Simulation summary

At the PBEsol+U+V (U and V by linear response) level, Sr2CuTeO6 (No. 87) (element: Cu) shows a band gap calculated with PBEsol+U+V of 2.38 eV.